Calculated properties

When As2NdNi2 in #129 is calculated with r2SCAN, the enthalpy of formation is -0.90 eV atom⁻¹.

When F3LiV in #148 ((0001) biaxial strain, ε = -4.5%) is calculated with PBEsol, the cell volume per atom is 9.5 Å3/atom.

When B1 silver monochloride is calculated with r2SCAN, the density is 5.58 g/cm^3, the energy above the convex hull of competing phases is -51 meV per atom and the E_coh per atom is 2.73 eV atom⁻¹. When it is measured, the density is 5.56 g/cm³ (face centered cubic) and the cohesive energy is 127.5 kcal/mol, or 2.764 eV per atom (NaCl type).

We ran r2SCAN+rVV10 on Ag2K2Se4Sn in #13 and found that its density is 4.89 g/cm^3, its energy above the convex hull of competing phases is -2 meV per atom and its E_coh per atom is 3.24 eV atom⁻¹. In the lab, Ag2K2Se4Sn (monoclinic) shows a density of 4.845 g/cm³ (single crystal, X-ray density).

When KMg4Sb3 in R-3m is calculated with PBE, the cell volume per atom is 31.1 Å3/atom.

When CuLi5O2S in #123 is calculated with HSE06, the calculated minimum vertical gap between the valence and conduction bands is 3.76 eV.

When Na4O5Te in #15 is calculated with PBE, the density is 3.68 g/cm^3, the energy above the convex hull of competing phases is 29 meV per atom and the E_coh per atom is 3.72 eV atom⁻¹.

When Au2Sc2Tl in #127 is calculated with r2SCAN, the density is 11.12 g/cm^3, the energy above the convex hull of competing phases is -19 meV per atom, the E_coh per atom is 4.10 eV atom⁻¹ and the density of states at the Fermi energy is 0.45 per eV per atom.

We ran r2SCAN+D3(BJ)-ATM on strontium diboride in #191 and found that its enthalpy of formation is 0.09 eV atom⁻¹.

When ClMgRuY2 in #129 is calculated with r2SCAN+rVV10, the enthalpy of formation is -0.86 eV atom⁻¹.

When magnesium tin nitride in #92 is calculated with r2SCAN, the density is 4.89 g/cm^3, the energy above the convex hull of competing phases is 38 meV per atom and the E_coh per atom is 4.10 eV atom⁻¹.

We ran r2SCAN+rVV10 on Rb2C6H in #164 and found that its photon-energy span of the optically clear window above the lowest-lying plasmon mode is 0.99 eV, its energy width of the hyperbolic regime is 0.60 eV, its CIELAB chroma C*ab is 80, its CIELAB lightness is 73, its a* (CIE 1976 L*a*b*) is -3 and its CIE 1976 colour parameter b* is 80.